BaZnPb [P63/mmc] by r2SCAN → E$_{form}$ -0.56 eV atom⁻¹
Mg$_{2}$TeO$_{5}$ [C2/c] by r2SCAN → E$_{form}$ -2.19 eV atom⁻¹
Ca$_{2}$LuGeN [P4/mmm] by LAK (remark: doubtful: it includes the strain energy of another functional's geometry) → E$_{form}$ -0.97 eV atom⁻¹
Cs$_{3}$Rb$_{2}$InI$_{6}$ [C2/m] by r²SCAN+rVV10 → E$_{form}$ -1.52 eV atom⁻¹
AgHg$_{2}$GaS$_{4}$ [I$\bar{4}$2m] by HSE06 → E$_{form}$ -0.44 eV atom⁻¹
12R-Rb2LiFeF6 [R-3m] by r²SCAN+U → E$_{form}$ -2.98 eV atom⁻¹
Ti2NbBi [P4/mmm] by LDA → E$_{form}$ -0.21 eV atom⁻¹
Zn$_{2}$In$_{2}$S$_{2}$Se$_{3}$ [P$\bar{3}$m1] by SCAN+rVV10 → E$_{form}$ -0.61 eV atom⁻¹
Ca$_{3}$AuSn$_{2}$ [P4/mmm] by r2SCAN → E$_{form}$ -0.74 eV atom⁻¹
Ir$_{2}$S$_{3}$ [Pbcn] by PBE → E$_{form}$ -0.37 eV atom⁻¹ [measured: formation enthalpy -0.485 eV/atom]
TiMo2C2 [P-3m1] by PBEsol → E$_{form}$ -0.53 eV atom⁻¹
Al$_{4}$GaP$_{2}$As$_{3}$ [Cm] by r2SCAN → E$_{form}$ -0.63 eV atom⁻¹
Hf$_{2}$ZrVN$_{4}$ [P$\bar{6}$m2] by TM → E$_{form}$ -1.56 eV atom⁻¹
La$_{3}$Cd$_{2}$Sn$_{2}$ [Immm] by AM05 → E$_{form}$ -0.56 eV atom⁻¹
Ag$_{5}$InF$_{8}$ [I$\bar{4}$] by SevenNet-0 (machine-learned potential) → E$_{form}$ -1.40 eV atom⁻¹
MgPd$_{5}$Se [P4/mmm] by r2SCAN → E$_{form}$ -0.43 eV atom⁻¹
LaAuZn2 [Cmcm] by r2SCAN → E$_{form}$ -0.58 eV atom⁻¹
InAlO$_{2}$ [R$\bar{3}$m] by r2SCAN → E$_{form}$ -2.39 eV atom⁻¹
ScFe$_{4}$In [F$\bar{4}$3m] by r2SCAN → E$_{form}$ -0.10 eV atom⁻¹
VNi12Ge3 [P4/mmm] by r2SCAN → E$_{form}$ -0.24 eV atom⁻¹
Zn$_{2}$NiO$_{4}$ [C2/m] by r2SCAN → E$_{form}$ -1.33 eV atom⁻¹
Mg$_{2}$LaSc$_{3}$Zr$_{2}$O$_{2}$ [Fmmm] by MACE-MPA-0 (machine-learned potential) → E$_{form}$ -1.17 eV atom⁻¹
Cs$_{6}$MgS$_{4}$ [P6$_{3}$mc] by r²SCAN+rVV10 → E$_{form}$ -1.41 eV atom⁻¹
ScMnH$_{5}$ [C2/c] by r2SCAN (remark: doubtful) → E$_{form}$ -0.15 eV atom⁻¹